Simulation summary

| formula | space group | case | theory | result |
|---|---|---|---|---|
| Ti3Pt | Pm-3n, no. 223 | - | PBEsol+DMFT | max. long-lived d moment (PM state) 0.208 μB; max. d-shell μ_inst 1.642 μB; quasi-particle mass in units of the bare band mass 1.208 |
| Ni2WCu | P4/mmm, no. 123 | - | PBEsol+DMFT | max. long-lived d moment (PM state) 0.053 μB; max. d-shell μ_inst 1.022 μB; quasi-particle mass in units of the bare band mass 1.254 |
| NaFeH3 | P63/mmc | (11-20) surface, 5.0 Å film | PBEsol+DMFT | max. long-lived d moment (PM state) 1.412 μB; max. d-shell μ_inst 1.989 μB |